Crystal, Space group, Theory, Remark, Result
AlPd₈Rh, Cmmm, PBE, -, total magnetic moment per formula unit 0.00 μB
BaCeCo2O6, P4/mmm, r2SCAN, doubtful; another spin order may be lower, magnetic moment 3.16 μB per formula unit
Cr2Ge, C2/m, r2SCAN, -, total spin moment 0.1 μB per formula unit
MoTa3O8, Cm, HSE06, another spin order may be lower, total spin moment per formula unit 2.20 μB
Be₃SbP₄, P2₁/m, r2SCAN+rVV10, -, net moment per formula unit 0.00 μB
Pd₂Te, Pnma, r2SCAN, -, total spin moment per formula unit 0.00 μB
Ga₂Si₂O₇, P-1, r2SCAN, -, total magnetic moment 0.00 μB per formula unit
ZrGeTe, P4/nmm, PBEsol, -, total spin moment 0.00 μB/formula unit
Mn3O4, Fdd2, r2SCAN, -, total magnetic moment 0.00 μB per formula unit
MnC2O6, R-3, r2SCAN, -, magnetic moment per formula unit 3.00 μB
spinel zinc thiochromite, Fd-3m, PBE, -, magnetic moment per formula unit 6.00 μB
AgBi2FeS5, P2/m, r2SCAN, -, total magnetic moment 0.00 μB per formula unit
CdPbI₄, I4₁/a, r2SCAN+rVV10, -, magnetic moment 0.00 μB/formula unit
Ag2MgO4, P-1, r2SCAN, -, magnetic moment 0.00 μB per formula unit
cubic potassium hexachlorotellurate(IV), -, r2SCAN+rVV10, -, magnetic moment 0.00 μB per formula unit
Bi₃TlPt₂, P-3m1, r2SCAN+rVV10, -, total spin moment per formula unit 0.00 μB
Ir₈Sr₃Ge₇Si, P4mm, r2SCAN, -, magnetic moment 0.00 μB/formula unit
Pb2SiO6, Ibam, r2SCAN, -, total spin moment 0.00 μB per formula unit
PdMn, Cmmm, LDA, not the ground state, magnetic moment 4.14 μB/formula unit
CuPbF₆, P-1, r2SCAN+U+rVV10, -, total magnetic moment 0.00 μB/formula unit
cubic perovskite cesium cadmium tribromide, -, r2SCAN+rVV10, -, net moment 0.00 μB/formula unit
InScLi₂Br₆, C2/m, r2SCAN+rVV10, -, net moment 0.00 μB/formula unit
TiW, Fd-3m, r2SCAN, -, net moment m per formula unit 0.9 μ_B
SnIn₂O₅, Cmc2₁, HSE06, -, total spin moment 0.00 μB per formula unit
C₄H₁₂Br₂CuN₂₀, P4nc, r2SCAN+D3(BJ)-ATM, another spin order may be lower, total spin moment 1.00 μB per formula unit
Ti₂VTaO₈, Immm, PBE, another spin order may be lower, total spin moment 2.00 μB/formula unit
MnB2, P6/mmm, r2SCAN, not the ground state, magnetic moment per formula unit 2.92 μB
Ni₆WTa, Pmm2, r2SCAN, -, magnetic moment 0.00 μB per formula unit
Ir₁₂RuFe₃, P4/mmm, r2SCAN, -, magnetic moment 0.00 μB per formula unit
Fe7Ni, Pmmm, OFR2, another spin order may be lower, magnetic moment 18.78 μB/formula unit
NiPtCoMn, Pmmm, optB88-vdW, another spin order may be lower, total spin moment 4.35 μB/formula unit
MnAgSrAs₂, I-4m2, PBEsol, another spin order may be lower, total spin moment per formula unit 3.95 μB